Calculated properties

RhLuF6 (R-3)
functional: r2SCAN
remark: doubtful: two programs disagree under PBEsol
volume of the conventional unit cell (hexagonal axes, 24 atoms): 342.1 Å³

CdNiAu4 (P4/mmm)
functional: MACE-MPA-0 (machine-learned potential)
volume of the conventional unit cell: 103.7 Å³
number of atoms in the cell: 6
volume per atom: 17.28 Å³

MgLiCsTe2 (I-4m2)
functional: PET-MAD-S 1.6+D3(BJ) (machine-learned potential)
volume of the conventional unit cell (10 atoms): 327.1 Å³

Ta3V3N4 (P4mm)
functional: PBEsol
volume of the conventional unit cell (10 atoms): 107.3 Å³

cubic barium titanate
functional: B3LYP
volume of the conventional unit cell: 64.90 Å³
number of formula units Z: 1

Au2SbTe (Amm2)
functional: r2SCAN
volume of the conventional unit cell: 196.9 Å³
number of formula units Z: 2

B33 NiHf (Cmcm)
functional: LDA
volume of the conventional unit cell: 121.8 Å³
number of formula units Z: 4

Ba2Tc3O8 (Cmmm)
functional: HSE06
volume of the conventional unit cell: 325.5 Å³
number of atoms in the cell: 26
volume per atom: 12.52 Å³